Task: estimate the HSE result for Sr2CdSn3 in Cm.
Answer: volume of the unit cell 365.2 Å³ and number of atoms in the cell 12

Q: What does r2SCAN+rVV10 give for As₂Ge₃Se₆ in R3̄m, #166?
A: The unit cell volume (hexagonal axes, 33 atoms) is 739.5 Å³.

Q: What does LDA give for Al₇Bi₃P₂Sb₂ in R3m, #160?
A: The cell volume V (hexagonal axes) is 1125 Å³, the number of formula units Z is 3 and the volume per atom is 26.78 Å³.

Q: What does vdW-DF3-opt2 give for Au₂NiSi in I4/mmm, #139?
A: The conventional cell volume (8 atoms) is 118.9 Å³.

Q: What does r2SCAN+rVV10 give for Br₈Ga₂NaRb in R3̄, #148?
A: The volume of the unit cell (hexagonal axes) is 1134 Å³ and the number of formula units Z is 3.

Task: estimate the r²SCAN result for ErNiSi₂ in Cmcm, #63.
Answer: volume of the unit cell 252.3 Å³ and number of atoms in the cell 16

Task: estimate the r²SCAN result for Ga₅InPt₃ in Imm2, #44.
Answer: volume of the conventional unit cell (18 atoms) 327.6 Å³ and volume per atom 18.20 Å³

Q: What does r²SCAN give for calcium digermanide in P3̄m1, #164?
A: The conventional cell volume (3 atoms) is 69.00 Å³.

Task: estimate the LDA result for Nb₃Pd in Pm3̄n, #223.
Answer: volume of the unit cell (Z = 2) 134.3 Å³ and volume per atom 16.78 Å³

Q: What does GGA-PBEsol give for Ca₈Ni₃Pb in Pm, #6?
A: The conventional cell volume is 357.6 Å³ and the number of atoms in the cell is 12.

Q: What does r²SCAN give for Co₂Mn₂NiRhSn₂ in P4̄m2, #115?
A: The volume of the unit cell (Z = 1) is 112.7 Å³ and the volume per atom is 14.09 Å³.

Q: What does revPBE give for MoS₆W in P4/mmm, #123?
A: The cell volume is 208.3 Å³ and the number of atoms in the cell is 8.

Task: estimate the r²SCAN result for cesium hydrosulfide in Pmc2₁, #26.
Answer: conventional cell volume (Z = 2) 158.0 Å³

Q: What does HSE give for MgTiN2 in I41/amd?
A: The cell volume V (Z = 4) is 153.4 Å³ and the volume per atom is 9.589 Å³.

Task: estimate the r2SCAN+rVV10 result for CdBe4Se5 in I-4m2.
Answer: volume of the conventional unit cell (20 atoms) 381.8 Å³

Task: estimate the r²SCAN result for In3GaAl2As6 in Cm.
Answer: conventional cell volume (Z = 2) 611.8 Å³ and volume per atom 25.49 Å³

Q: What does r²SCAN give for Zn2PtAg in P4/mmm?
A: The cell volume V is 59.69 Å³ and the number of formula units Z is 1.

Q: What does PET-OMAD-S (machine-learned potential) give for Lu₂NbSe₈Ta in C2, #5?
A: The unit cell volume is 556.8 Å³ and the number of formula units Z is 2.

Task: estimate the r2SCAN+rVV10 result for F₈O₅Sb₆ in P1, #1.
Answer: volume of the conventional unit cell 321.1 Å³, number of formula units Z 1 and volume per atom 16.90 Å³

Q: What does GGA-PBE give for AlIn₃O₆ in R3, #146?
A: The conventional cell volume (hexagonal axes) is 359.1 Å³ and the number of formula units Z is 3.

Task: estimate the PET-OMAD-S (machine-learned potential) result for platinum diboride in Pmmn, #59.
Answer: unit-cell volume 59.08 Å³ and number of atoms in the cell 6

Q: What does PET-OMat-S (machine-learned potential) give for Fe₉PdPt₂ in P4/mmm, #123?
A: The unit cell volume (Z = 1) is 156.1 Å³ and the volume per atom is 13.01 Å³.

Task: estimate the PET-OMat-S (machine-learned potential) result for TaN in P63mc.
Answer: conventional cell volume 52.70 Å³ and number of atoms in the cell 4

Task: estimate the MACE-MPA-0 (machine-learned potential) result for Bi₃O₉Ru₂Sc in C2/m, #12.
Answer: cell volume V 404.2 Å³ and number of formula units Z 2

Q: What does GGA-PBEsol give for Ca₂Ge₃O₈ in C2/m, #12?
A: The cell volume V (Z = 2) is 303.8 Å³ and the volume per atom is 11.68 Å³.

Task: estimate the r²SCAN result for KNi₂Te₂ in I4/mmm, #139.
Answer: cell volume (10 atoms) 239.1 Å³

Q: What does r²SCAN give for F₁₂Fe₂KLi₂Rb₃ in R3m, #160?
A: The cell volume V (hexagonal axes) is 838.2 Å³, the number of atoms in the cell is 60 and the volume per atom is 13.97 Å³.

Q: What does r2SCAN+rVV10 give for Bi₃LuPr₂ in P3̄m1, #164?
A: The unit-cell volume is 196.9 Å³, the number of formula units Z is 1 and the volume per atom is 32.82 Å³.

Task: estimate the r²SCAN result for AsS₂Tl in Cc, #9.
Answer: volume of the unit cell (16 atoms) 460.8 Å³

Q: What does r2SCAN+rVV10 give for Ag₂F₁₁TaXe in C2/c, #15?
A: The unit cell volume is 925.8 Å³, the number of formula units Z is 4 and the volume per atom is 15.43 Å³.

Q: What does MACE-MPA-0 (machine-learned potential) give for Al2Si2O7 in P21/c?
A: The volume of the unit cell (Z = 2) is 237.0 Å³ and the volume per atom is 10.77 Å³.

Task: estimate the r2SCAN+rVV10+SOC result for B₄Ta₃ in Immm, #71.
Answer: unit cell volume (Z = 2) 143.2 Å³